Simulation summary

| formula | space group | system | method | remark | result |
|---|---|---|---|---|---|
| Pd2Cu2Sb | R-3m | - | r2SCAN meta-GGA | - | Fermi-level density of states 0.34 per eV per atom |
| CaSb2F12 | P-1 | p-type carriers | r²SCAN with spin–orbit coupling | The holes are so heavy that they may hop rather than move in bands, which the calculation assumes | highest power factor normalised by the relaxation time at 300 K 4.0 ×10¹⁰ W/(m K² s); highest power factor normalised by the relaxation time at 600 K 3.6 ×10¹⁰ W/(m K² s) |